Simulation summary

Cu2FeZr3S8 [R-3m, no. 166]; r²SCAN; mean Bader basin volume (Cu): 14.0 Å³; mean Bader basin volume (Fe): 10.9 Å³; mean Bader basin volume (Zr): 12.5 Å³; mean Bader basin volume (S): 25.0 Å³
TiSn2 [I4/mcm, no. 140]; r²SCAN; density: 6.78 g/cm³; cohesive energy: 3.92 eV/atom; states at Fermi level: 0.368 per eV per atom
Au2P3 [C2/m, no. 12]; r²SCAN + SOC (remark: The undoped crystal's own electrons and holes change the coefficient by 10 μV/K or more up to 10²⁰ per cm³ at 300 K, up to 10²⁰ at 600 K and up to 10²⁰ at 900 K, and the second set's often at heavier doping and lower temperature too. Those values hang on the overlap, and on giving electrons and holes the same relaxation time. r2SCAN can close a real gap. HSE06 gives these bands no gap); undoped Seebeck coefficient (third, 300 K): 3 μV/K; undoped Seebeck coefficient (third, 600 K): -21 μV/K; undoped Seebeck coefficient (third, 900 K): -56 μV/K
löllingite-type RuAs2; r²SCAN; energy of formation: -0.5 eV/atom
KTaV2O8 [Pnma, no. 62]; r²SCAN + SOC; valence spin splitting: 0.00 meV; valence spin splitting coefficient α: 0.00 eV Å; conduction spin splitting: 0.00 meV; conduction spin splitting coefficient α: 0.00 eV Å
MoSTe on WSSe; HSE06 with r²SCAN's spin-orbit shift; calculated lower sheet's gap: 1.90 eV; calculated upper sheet's gap: 1.49 eV
Cu2Cd Laves phase [P63/mmc]; r²SCAN; vibrational free energy (50 K): 24 meV/atom; vibrational free energy (100 K): 19 meV/atom; vibrational free energy (200 K): -4 meV/atom; vibrational free energy (298 K): -39 meV/atom; vibrational free energy (600 K): -189 meV/atom; vibrational free energy (1000 K): -448 meV/atom
CuMoF6 [P63/mmc, no. 194]; PET-OMat-S (machine-learned potential); volume: 16 Å³/atom
Sr2MgGa2 [P4/mbm]; r²SCAN; cohesive energy: 2.51 eV/atom; density: 3.82 g/cm³
KInBr4 [Pnna]; r²SCAN+rVV10; energy above hull: 0.0 meV/atom; cohesive energy: 2.92 eV/atom; density: 3.80 g/cm³
HfPd8Sb2 [Immm, no. 71]; r²SCAN; nearest neighbours (Pd–Sb): 2.68 Å; nearest neighbours (Hf–Pd): 2.73 Å
KMoCl6 [Cm, no. 8]; HSE; calculated least direct gap: 1.41 eV